| Formula | Space group | System | Functional | Remark | Result | experiment |
|---|---|---|---|---|---|---|
| 1T-VSe2 | P-3m1 | +4.5% shear strain between [1-100] and [11-20] | LDA (VWN) | - | net magnetic moment μ 0.04 μB/atom | - |
| InRh<sub>2</sub>La | P4/mmm | - | r²SCAN | - | shear modulus 29.8 GPa; E 82.5 GPa; Poisson ratio (ν) 0.39; mass density 9.83 g/cc; inverse volume compressibility 120 GPa; elastic anisotropy index Aᵁ 1.9 | - |
| TcOF4 | P63/m | - | r2SCAN+rVV10 | - | T<sub>CW</sub> -0.56 K | - |
| SnSc<sub>3</sub> | I4/mmm | - | r²SCAN | - | interband contribution to ε<sub>2</sub> at 3 eV 9.6; interband contribution to ε<sub>2</sub> at 5 eV 9.4 | - |
| PbMg<sub>2</sub>SiAs<sub>4</sub> | I-4 | - | CAM-B3LYP | without LO-TO splitting | top zone-centre optical mode 390 cm-1 | - |
| Nb<sub>2</sub>CAs MAX phase | - | - | vdW-DF2 | - | longitudinal sound velocity 6.41 km/s; shear sound velocity 3.70 km/s; Debye temperature (Θ<sub>D</sub>) 488 K | Debye temperature = 520 K (211 MAX phase, calorimetric) |
| GdS<sub>3</sub>H<sub>3</sub> | P6<sub>3</sub>/m | - | r²SCAN | - | ΔE<sub>hull</sub> 6 meV atom⁻¹; cohesive energy 3.79 eV atom⁻¹; mass density 3.77 g/cc | - |
| AlTh<sub>3</sub>C<sub>3</sub> | P4/mmm | - | r²SCAN | - | average Th Bader charge 1.95 e; average Al Bader charge 0.86 e; average C Bader charge -2.23 e | - |
| Sn<sub>4</sub>CdS<sub>2</sub>Se<sub>3</sub> | R3m | - | PET-OMAD-S (machine-learned potential) | without LO-TO splitting | top zone-centre optical mode 296 cm-1 | - |
| Rh2Sb | Pnma | - | r²SCAN | - | ħω_p 2.5 eV; Fermi velocity v<sub>F</sub> (rms) 0.26 ×10⁶ m/s; logarithmic moment ω<sub>ln</sub> of the Eliashberg function 13 meV; coupling-weighted RMS phonon energy 15 meV; electron-phonon coupling constant λ times mean square phonon energy 82 meV²; phonon energy at which the cumulative electron-phonon coupling λ(ω) reaches half its total 14 meV | - |
| In3GaN2As2 | Cm | +1% biaxial strain in the (010) plane | PBEsol | - | lowest zone-center optical phonon frequency (negative if imaginary) 44.82 cm-1 | - |
| GeAs<sub>2</sub>Te<sub>4</sub> | R-3m | P<sub>Ge</sub>, 1 in 4 | optB88-vdW | doubtful: it includes the strain energy of another functional's geometry | substitution energy 1.06 eV | - |
| PdBaS<sub>2</sub> | Cmcm | Ba<sub>Pd</sub>, in the growth that favours it most | r2SCAN+rVV10 with HSE06 band edges | - | formation energy for E<sub>F</sub> in the middle of the band gap 2.10 eV | - |
| TaW5Mo6 | Immm | - | vdW-DF3-opt2 | - | density of states within about 0.4 eV of the Fermi energy 0.509 states/eV per atom | - |
| B2 GaRu | Pm-3m | (211) surface | r²SCAN | - | workfunction 4.61 eV | - |
| Cu<sub>2</sub>Ni<sub>2</sub>Sr<sub>3</sub>P<sub>4</sub> | P-3m1 | - | r²SCAN | - | ratio of absorption cross-section to particle volume for a small sphere suspended in water at wavelengths of 400 to 700 nm 18 μm²/μm³; ratio of absorption cross-section to particle volume for a small sphere suspended in water at wavelengths of 700 to 1350 nm 9.1 μm²/μm³ | - |